DFT results

At the DFT (PBEsol) level, Fe3Ni2 [P-3m1] shows an average DOS within approximately ±0.2 eV of the Fermi level of 1.022 states/eV per atom, a spin polarisation in the vicinity of the Fermi level of -79.40 %, a maximum site-projected spin moment of 2.751 Bohr magnetons, a MAE per atom (> 0 for easy axis) of -0.020 meV per atom, a MAE per unit volume (positive for easy-axis anisotropy) of -0.264 MJ/m³ and a M_orb for the most magnetic atomic species of 0.062 Bohr magnetons. In experiments on Fe0.6Ni0.4 (alloy, Fm-3m), the ordered moment is 2.44 μB (polycrystal, for Fe, 298 K, disordered, neutron scattering). In experiments on Ni0.4Fe0.6 (alloy, Fm-3m), the magnetic anisotropy constant is 0.001 MJ/m³ (single crystal, 298 K, nominal composition).
At the r²SCAN and HSE06 level, AgTiTeO6 [C2/c, No. 15] shows a maximum polar-mode LO frequency ωLO of 742 cm^-1.
At the r²SCAN+rVV10 level, BaMnSbF [P4/nmm, No. 129] (T/K = 300) shows a median MFP of heat-carrying phonons of 31 nm, a median heat-carrier speed of 2.0 km/s and a median relaxation time of heat-carrying phonons of 14 ps.
According to r²SCAN+rVV10, C8H3Cl3N2O2 [P-1] has a C 2p orbital occupancy per atom of 2.4, an occupied C 2p band center relative to the valence band maximum of -5.62 eV, a H 1s orbital occupancy per atom of 0.5, an occupied H 1s band center relative to the valence band maximum of -8.04 eV, an O 2p orbital occupancy per atom of 4.7 and an occupied O 2p band center relative to the valence band maximum of -4.14 eV.
According to r²SCAN shifted to the HSE06 gap+SOC, Tl3IrF6 [Immm, No. 71] has a refractive index at 589 nm for light polarized along a of 1.93, an index of refraction for b-polarized light (589 nm) of 1.86 and a real part of the refractive index for E ∥ c at 589 nm of 1.91.
According to r2SCAN meta-GGA, CaIrSn5 [P4/mmm] has an electronic DOS at the Fermi energy of 0.32 per eV per atom.
At the PET-OMAD-S+D3(BJ) (machine-learned potential) level, Ba6ZrSe8 [Fm-3m, No. 225] shows a V/N of 34 A^3/atom.
According to r²SCAN+rVV10, C13H11N3O3 [Pc, No. 7] has a 11 component of the elastic stiffness tensor in Voigt notation of 20.6 GPa, a 12 component of the elastic stiffness tensor in Voigt notation of 16.2 GPa, a 13 component of the elastic stiffness tensor in Voigt notation of 14.0 GPa, a 22 component of the elastic stiffness tensor in Voigt notation of 20.6 GPa, a 23 component of the elastic stiffness tensor in Voigt notation of 10.6 GPa and a 33 component of the elastic stiffness tensor in Voigt notation of 20.3 GPa.
At the r2SCAN meta-GGA level, the (1 0 5) surface plane of Fe5AlSi4 [P4/mmm, No. 123] (ISPIN = 1) shows a work function φ of 4.9 eV.
According to r²SCAN shifted to the HSE06 gap, PuIrH3 [P-1, No. 2] has a calculated absorption edge offset above Eg of 0.25 eV, a direct-transition absorption onset at α = 10 × 10⁴ cm⁻¹ of 1.03 eV, a 589 nm absorption coefficient due to k-conserving transitions of 42 per μm and a theoretical maximum power conversion efficiency of a 0.5 μm thick solar cell from direct absorption of 14.9 %.
At the r2SCAN meta-GGA level, ScMgAgAu [F-43m, No. 216] shows an electronic DOS at the Fermi energy of 0.53 per eV per atom.
At the r2SCAN meta-GGA level, LaRhPdSn [P-6m2, No. 187] shows a plasma frequency of 4.50 eV, an rms band velocity at the Fermi level of 5.85 ×10⁵ m/s, a bulk resistivity × electron mean free path of 15.3 ×10⁻¹⁶ Ω m², a ħω_p,min of 3.02 eV, a maximum plasma frequency of 5.08 eV and a ρ × λ (best axis) of 12.3 ×10⁻¹⁶ Ω m².
At the optB88-vdW level, SrGa5 [P6/mmm, No. 191] shows an average DOS within approximately ±0.2 eV of the Fermi level of 0.437 states/eV per atom.
According to MACE-MPA-0+D3(BJ) (machine-learned potential), Be2SeTe [I-42d] (+2.25% biaxial strain in the (100) plane, other dimensions held) has a strain energy Es of 10.36 meV per atom and a mean in-plane stress (negative in compression) of 3.606 GPa.
According to r2SCAN meta-GGA, CdGaPS [R3m, No. 160] (T/K = 300) has an a-axis lattice thermal conductivity of a single 100 nm grain of 9.7 W/(m·K), a lattice thermal conductivity along the b axis within a single 100 nm grain of 9.7 W/(m·K) and a κL along c in a single 100 nm grain of 5.7 W/(m·K).
At the r²SCAN+rVV10 level, the Cr (110)/single-layer GeS contact (remark: the sheet didn't stay whole) shows an unrelaxed work of adhesion of 5.175 J m⁻², a contact work function of 5.178 eV and a vacuum level shift on adding the 2D layer of 0.528 eV.
According to r2SCAN meta-GGA, Ga2AsSb [R-3m] has an average DOS within approximately ±0.4 eV of the Fermi level of 0.425 states/eV per atom.
According to HSE06 hybrid DFT, In2TiO5 [Pnma, No. 62] has a magnetic moment of 0.0 Bohr magnetons per atom.
According to r²SCAN+rVV10, Fm-3m Yb(110) on I-42d ZnGeP2(110) has a minimum interfacial distance of 2.70 Å and an interfacial dipole energy of -1.77 eV.
According to r²SCAN+rVV10 with HSE06 band edges, an orthorhombic AlInN2 (100) [wurtzite (11-20)]/zinc-blende BeTe (110) junction has a band offset VBM(AlInN2) − VBM(BeTe) of -0.896 eV and a band offset CBM(AlInN2) − CBM(BeTe) of -0.765 eV.
At the DFT (PBEsol) level, the (0 0 1) surface plane of TiIrGe [Pnma, No. 62] (3.7 Å slab) shows an E_surf of 2.0 J m⁻².
At the r²SCAN+rVV10 level, F-43m GaP(100) on F-43m ZnS(100), fit 2 shows a band offset VBM(GaP) − VBM(ZnS) of 0.52 eV. When the interface of ZnS with GaP is measured, the valence band offset is 0.83 eV (GaP's edge is the higher).
According to HSE06 hybrid DFT, Zr3Te2S4 [C2/m, No. 12] has a calculated band gap Eg of 0.5 eV.
According to r2SCAN meta-GGA, ScPd6Sn2 [C2/m, No. 12] has an average QTAIM atomic volume of Sc of 10.1 Å3, an average QTAIM atomic volume of Pd of 17.5 Å3 and an average QTAIM atomic volume of Sn of 17.1 Å3.